{"compound": "cubic ScPt3(100)/orthorhombic Nb2C(011)", "method": "r²SCAN+rVV10", "work of interfacial separation [J/m²]": 3.84, "shortest interatomic distance across the interface [Å]": 2.12, "work function of ScPt3 minus that of Nb2C [eV]": 1.38}
{"compound": "bcc Nb(110)/cubic MgAl2O4(110)", "method": "r²SCAN+rVV10", "remark": "this method failed a lab check: work of separation", "work of interfacial separation [J/m²]": 1.91}
{"compound": "monoclinic PaOBr3(001)/monoclinic ZnAs2(010)", "method": "r²SCAN+rVV10", "work of interfacial separation [J/m²]": 0.307, "shortest interatomic distance across the interface [Å]": 2.83, "interfacial dipole [eV]": 0.225}
{"compound": "P63/mmc WB2(0001) on P63/mmc InGaO3(0001)", "method": "r²SCAN+rVV10", "remark": "this method failed a lab check: work of separation", "work of interfacial separation [J/m²]": 2.95}
{"compound": "fcc Ni(100)/cubic NaF(100)", "method": "r²SCAN+rVV10", "remark": "this method failed a lab check: work of separation", "work of interfacial separation [J/m²]": 0.474}
{"compound": "anti-CdI2-structured Ta2C(01−12)–Ag(001) interface", "method": "r²SCAN+rVV10", "work of separation (WoS) [J/m²]": 2.65, "work of adhesion (capped at twice the metal surface energy) [J/m²]": 2.59, "contact angle [degrees]": 0, "equilibrium interface separation deq [Å]": 1.85}
{"compound": "F-43m BeSe(110) on R-3m KNdTe2(0001)", "method": "r²SCAN+rVV10", "work of interfacial separation [J/m²]": 0.16, "shortest interatomic distance across the interface [Å]": 3.29, "interfacial dipole [eV]": 0.93}
{"compound": "tetragonal CaMoO4(001)/TiO2(112) [I4_1/amd]", "method": "r²SCAN+rVV10", "work of interfacial separation [J/m²]": 1.45, "shortest interatomic distance across the interface [Å]": 2.16, "interfacial dipole [eV]": -1.01}
{"compound": "tetragonal Ba2ZrO4(110)/tetragonal ScVO4(100)", "method": "r²SCAN+rVV10", "work of interfacial separation [J/m²]": 1.29, "shortest interatomic distance across the interface [Å]": 1.78, "interfacial dipole [eV]": -1.14}
{"compound": "hexagonal Sc5Ge3(0001)/β-ZrMo2O8(20-1)", "method": "r²SCAN+rVV10", "remark": "this method failed a lab check: work of separation", "work of interfacial separation [J/m²]": 4.44}
{"compound": "chalcopyrite ZnSnSb2(110)/chalcopyrite CuAlTe2(110), coincidence cell 3", "method": "r²SCAN+rVV10", "work of separation (WoS) [J/m²]": 0.61, "shortest interatomic distance across the interface [Å]": 2.40, "interfacial dipole [eV]": -0.08}
{"compound": "molybdenum disilicide-structured WSi2(001)–Al(001) interface", "method": "r²SCAN+rVV10", "work of separation (WoS) [J/m²]": 2.60, "work of adhesion (capped at twice the metal surface energy) [J/m²]": 2.39, "contact angle [degrees]": 0, "equilibrium interface separation deq [Å]": 1.96}
{"compound": "InSe(0001) [P-6m2]/cubic CaO(100)", "method": "r²SCAN+rVV10", "work of interfacial separation [J/m²]": 0.35, "shortest interatomic distance across the interface [Å]": 3.19, "interfacial dipole [eV]": 0.27}
{"compound": "tetragonal TiAl(101)/cubic ZnSe(110), coincidence cell 2", "method": "r²SCAN+rVV10", "remark": "this method failed a lab check: work of separation", "work of interfacial separation [J/m²]": 1.53}
{"compound": "orthorhombic ZrSi(010)/cubic SrO(100)", "method": "r²SCAN+rVV10", "remark": "this method failed a lab check: work of separation", "work of interfacial separation [J/m²]": 0.677}
{"compound": "monoclinic As2Te3(100)/cubic KMgF3(100)", "method": "r²SCAN+rVV10", "work of interfacial separation [J/m²]": 0.18, "shortest interatomic distance across the interface [Å]": 3.14, "interfacial dipole [eV]": -0.26}